DFT results

r2SCAN+rVV10 run on tetragonal PbMgCdO4 (#91) finished: electron effective mass m* = 0.23 m₀
DFT (r2SCAN) run on hexagonal WSi2N4 (#187) finished: electronic part of the relative permittivity at the r²SCAN level = 6.03
r2SCAN+rVV10 run on hexagonal ordered MoSe0.5S1.5 (#187), 300 K finished: median MFP of heat-carrying phonons = 150 nm, median group velocity v_g of the heat carriers = 3.6 km/s, median relaxation time of heat-carrying phonons = 35 ps
DFT (r2SCAN) run on triclinic Nb3S5 (#1) finished: 44 component of the elastic stiffness tensor in Voigt notation = 67.0 GPa, 55 component of the elastic stiffness tensor in Voigt notation = 63.2 GPa, 66 component of the elastic stiffness tensor in Voigt notation = 65.6 GPa, 14 component of the elastic stiffness tensor in Voigt notation = -0.5 GPa, 15 component of the elastic stiffness tensor in Voigt notation = 14.7 GPa, 16 component of the elastic stiffness tensor in Voigt notation = -11.1 GPa
DFT (r2SCAN) run on tetragonal V2FeNi (#123) finished: Curie temperature (Tc) = 938 K, magnetic transition temperature from mean-field theory (MFT) = 1280 K, spin-wave bandwidth = 470 meV
r2SCAN+rVV10 run on film of SrP(10-10) on barium stannate (110) finished: work of separation = 2.08 J/m2, minimum distance across the interface d_min = 1.67 Å, dipole potential step across the interface = -1.81 eV
DFT (r2SCAN) run on LaCo3SiB (P6/mmm) finished: maximum integrated spin magnetization within an atomic sphere = 0.31 μ_B
r2SCAN+rVV10 run on film of zirconium(10-11) on lanthanum monoselenide (100) finished: work of separation = 1.83 J/m2, minimum distance across the interface d_min = 2.73 Å, work function difference (film minus the substrate) = 1.67 eV
DFT (r2SCAN) run on YMnZn11 (C2/m) finished: electron occupation of the 4d subshell per yttrium atom = 3.0, occupied Y 4d band center relative to the Fermi level = -2.16 eV, electron occupation of the 3d subshell per manganese atom = 5.8, occupied Mn 3d band center relative to the Fermi level = -3.10 eV, electron occupation of the 3d subshell per zinc atom = 10, occupied Zn 3d band center relative to the Fermi level = -7.74 eV
hybrid DFT (HSE06) run on tetragonal BaMoO4, Pm(Ba) (remark: further charges may be stable; 4f levels left out) finished: E(+1/0) - E_VBM = 4.98 eV, E_CBM - E(+1/0) = 0.60 eV
DFT (r2SCAN) run on Ba2BiPdO6 (C2/m) finished: hole effective mass along [001] = 1.7 m₀, hole effective mass along [010] = 2.8 m₀, hole effective mass perpendicular to the bc plane = 30 m₀
DFT (PBEsol) run on CaZnBiSb (I4/mmm), -1% biaxial strain in the (100) plane finished: DOS within ~0.2 eV of E_F = 0.224 states/eV per atom, E_strain = 0.672 meV per atom, mean in-plane stress σ_∥ (positive = tensile) = -0.453 GPa
hybrid DFT (HSE06) run on Na2PuF8 (I4/mmm) finished: calculated band gap = 2.65 eV
r2SCAN with HSE06 band edges run on monoclinic Ba3As2P4O16 (#15), O(i) (remark: further charges may be stable) finished: E(0/−2) - E_VBM = 2.91 eV, E_CBM - E(0/−2) = 3.26 eV
HSE06 with spin–orbit coupling run on orthorhombic Li2PtH2 (#71), electron carriers finished: thermopower S with 1e+18 carriers/cm³ at 600 K = 11 μV K⁻¹, thermopower S with 1e+19 carriers/cm³ at 600 K = 12 μV K⁻¹, thermopower S with 1e+20 carriers/cm³ at 600 K = 12 μV K⁻¹, thermopower S with 1e+21 carriers/cm³ at 600 K = 15 μV K⁻¹
PBEsol+D3(BJ) run on tetragonal Ag3CuS2 (#88), (001) plane strained biaxially by +1.6% finished: electron effective mass m* = 0.44 m₀